Crystal, Space group, Case, Method, Remark, Result
orthorhombic ThTeF2, "Pmmn, no. 59", uniaxially strained by -1.6% along [001], HSE06, -, lowest optical-branch frequency at the BZ center (negative for an imaginary mode) 63.40 1/cm
Ca2BiSb2, Immm, -, HSE06, -, lowest optical-branch frequency at the BZ center (negative for an imaginary mode) 54.62 1/cm
tetragonal HfCu2Zn, "P4/mmm, no. 123", cell parameters taken from TiCu2Zn, MACE-MPA-0 (machine-learned potential), doubtful: it relaxed to a cell whose proportions differ from the given one's by over 8%, lowest optical-branch frequency at the BZ center (negative for an imaginary mode) 100.7 1/cm
trigonal SrAg2S2, "P-3m1, no. 164", -, HSE06, -, lowest optical-branch frequency at the BZ center (negative for an imaginary mode) 65.32 1/cm
rhombohedral lead selenide, "R3m, no. 160", -, PBEsol, -, lowest optical-branch frequency at the BZ center (negative for an imaginary mode) 17.12 1/cm
tetragonal TiZnBi, "I4/mmm, no. 139", "[110], [001] shear strain component = +3.6%", PBEsol, -, lowest optical-branch frequency at the BZ center (negative for an imaginary mode) 66.46 1/cm
TiCoSi, P-62m, +1.2% uniaxial strain along [11-20], r²SCAN, -, lowest optical-branch frequency at the BZ center (negative for an imaginary mode) 101.1 1/cm
tetragonal HgHfPd, "P4/nmm, no. 129", -, SevenNet-l3i5 (machine-learned potential), -, lowest optical-branch frequency at the BZ center (negative for an imaginary mode) 43.69 1/cm
monoclinic Ga4Te3Se, "Pm, no. 6", "[100], [010] shear strain component = +1.5%", HSE06+D3(BJ), -, lowest optical-branch frequency at the BZ center (negative for an imaginary mode) 50.10 1/cm
ZrWB4, Immm, -, r²SCAN, -, lowest optical-branch frequency at the BZ center (negative for an imaginary mode) 142.4 1/cm
orthorhombic antimony selenide, "Pnma, no. 62", uniaxially strained by -2% along [001], r2SCAN+D3(BJ), -, lowest optical-branch frequency at the BZ center (negative for an imaginary mode) 16.50 1/cm
orthorhombic AlB2PAs2, "Imm2, no. 44", -, r²SCAN, -, lowest optical-branch frequency at the BZ center (negative for an imaginary mode) 158.4 1/cm; average lattice thermal conductivity at room temperature 102.3 W/mK; direction-averaged lattice contribution to the thermal conductivity at room temperature with every element isotopically pure 103.4 W/mK
monoclinic lithium metaborate, "C2/c, no. 15", -, rVV10, -, lowest optical-branch frequency at the BZ center (negative for an imaginary mode) 143.6 1/cm
tetragonal Ti4WNi3, "P4/mmm, no. 123", -, SevenNet-l3i5 (machine-learned potential), doubtful: it relaxed to a cell whose proportions differ from the given one's by over 8%, lowest optical-branch frequency at the BZ center (negative for an imaginary mode) 46.79 1/cm
monoclinic CaAu2P, "Cm, no. 8", -, HISS, -, lowest optical-branch frequency at the BZ center (negative for an imaginary mode) 53.37 1/cm
tetragonal Cs2TiBr5I, "I4mm, no. 107", +0.5% isotropic strain within the (110) plane, PBEsol, -, lowest optical-branch frequency at the BZ center (negative for an imaginary mode) 27.80 1/cm
tetragonal TiRhIr2Al8, "P4/mmm, no. 123", -, PET-OMat-S (machine-learned potential), -, lowest optical-branch frequency at the BZ center (negative for an imaginary mode) 61.20 1/cm
monoclinic Pb6Se3TeS2, "C2/m, no. 12", -, PBEsol, -, lowest optical-branch frequency at the BZ center (negative for an imaginary mode) -37.75 1/cm
tetragonal MgSc3Mn2, "P4/mmm, no. 123", -, PBEsol, -, lowest optical-branch frequency at the BZ center (negative for an imaginary mode) 96.90 1/cm
rhombohedral Cd2HgBe2S5, "R3m, no. 160", -, r²SCAN, -, lowest optical-branch frequency at the BZ center (negative for an imaginary mode) 22.41 1/cm
rhombohedral Ti4IrNi3, "R-3m, no. 166", -, HSE06, -, lowest optical-branch frequency at the BZ center (negative for an imaginary mode) -116.6 1/cm
rhombohedral Mg2CdSnS4, "R3m, no. 160", -, PBEsol, -, lowest optical-branch frequency at the BZ center (negative for an imaginary mode) 64.09 1/cm
wurtzite GaN, P63mc, +3% biaxial strain in the (10-10) plane, GFN1-xTB (tight binding), -, lowest optical-branch frequency at the BZ center (negative for an imaginary mode) 98.64 1/cm
cubic ScTiFe4, "F-43m, no. 216", -, PET-OMat-S (machine-learned potential), -, lowest optical-branch frequency at the BZ center (negative for an imaginary mode) 184.4 1/cm
monoclinic InGa5Se5S, "Cm, no. 8", under an applied pressure of 1 GPa, rVV10, -, lowest optical-branch frequency at the BZ center (negative for an imaginary mode) 51.12 1/cm
cubic V6PtCd, "Pm-3, no. 200", -, MACE-MPA-0 (machine-learned potential), -, lowest optical-branch frequency at the BZ center (negative for an imaginary mode) 66.43 1/cm
tetragonal TiVSi, "P4/nmm, no. 129", -, HSEsol, -, lowest optical-branch frequency at the BZ center (negative for an imaginary mode) 173.9 1/cm
hexagonal BaPdSn, "P63/mmc, no. 194", -, vdW-DF-C09, -, lowest optical-branch frequency at the BZ center (negative for an imaginary mode) 43.63 1/cm
K2MgCdSb2, P-4m2, -, PET-OMAD-S (machine-learned potential), -, lowest optical-branch frequency at the BZ center (negative for an imaginary mode) 56.93 1/cm; average lattice thermal conductivity at room temperature 1.710 W/mK; lattice thermal conductivity perpendicular to the c axis at room temperature 2.162 W/mK; c-axis phonon thermal conductivity κ_ph at room temperature 0.807 W/mK; direction-averaged lattice contribution to the thermal conductivity at room temperature with every element isotopically pure 1.724 W/mK
orthorhombic CsScTe2, "Ama2, no. 40", -, PET-OMAD-S (machine-learned potential), -, lowest optical-branch frequency at the BZ center (negative for an imaginary mode) 20.30 1/cm
cubic Hf3TiRh4P4, "P-43m, no. 215", cell parameters taken from Hf3TiRh4As4, PET-OMat-S (machine-learned potential), -, lowest optical-branch frequency at the BZ center (negative for an imaginary mode) 96.54 1/cm
Hg4CdSe2Te3, Imm2, -, SOGGA, -, lowest optical-branch frequency at the BZ center (negative for an imaginary mode) 15.90 1/cm